compound & symmetry & system & functional & result \\
\hline
ordered AgBSe$_{1.5}$S$_{0.5}$ & C2 & n-type carriers & HSE06+SOC & Seebeck coefficient at 300 K (doping 1e+18 per cm³) -346 μV/K; Seebeck coefficient at 300 K (doping 1e+19 per cm³) -164 μV/K; Seebeck coefficient at 300 K (doping 1e+20 per cm³) -49 μV/K \\
Ag$_2$BeGeS$_4$ & I-4 & free holes & r2SCAN+SOC & Seebeck coefficient at 300 K (doping 1e+18 per cm³) 721 μV/K; Seebeck coefficient at 300 K (doping 1e+19 per cm³) 523 μV/K; Seebeck coefficient at 300 K (doping 1e+20 per cm³) 329 μV/K; Seebeck coefficient at 300 K (doping 1e+21 per cm³) 152 μV/K \\